Crystal	Space group	Case	Functional	Remark	Result
trigonal Lu1 Na1 Te2	P-3m1	-	r2SCAN+rVV10	-	distance to the convex hull 10 meV per atom; crystal binding energy relative to isolated atoms 4.16 eV per atom; ρ 6.23 g/cm³; SOC-corrected formation energy -1.471 eV per atom
Ca2CdSb2	Pnma	wavelength: 430, thickness: 400, diameter: 20, bias: 0.8, gap: HSE06, bands: semilocal, shift: 0.38	AMSET (on r2SCAN's bands)	with an input set by hand	μn (photodiode) 60.3 cm2/V·s; mobility μp of holes in the photodiode material 99.0 cm2/V·s
La2SiP4	P21/m	-	r²SCAN	-	intensity reflection coefficient at 450 nm 38 %; intensity reflection coefficient at 550 nm 33 %; intensity reflection coefficient at 633 nm 32 %; intensity reflection coefficient at 650 nm 33 %
InxGa1−xSe (x = 0.5)	R3m	substitutionally disordered alloy	r2SCAN+rVV10	-	ΔEf -0.7 eV per atom
monoclinic Bi2 O10 Te2 W1	C2/c	T = 300 K	r2SCAN+rVV10	-	frequency below which phonons contribute 50% of κL in 100 nm grains 44 cm^-1; frequency below which phonons contribute 90% of κL in 100 nm grains 294 cm^-1
monoclinic Al2 Au4 Ba3	C2/m	-	r²SCAN	-	real dielectric function ε1(633 nm) -4.3; ε2 at 633 nm 11
ScNi6P4	P-6m2	-	r²SCAN	-	mean ε2 over 800–2500 nm (interband only, no Drude term) 37
monoclinic Cd3 N2	C2/m	-	r2SCAN+D4	-	density of electronic states g(E) within roughly 0.4 eV on either side of the Fermi level 0.073 states/eV per atom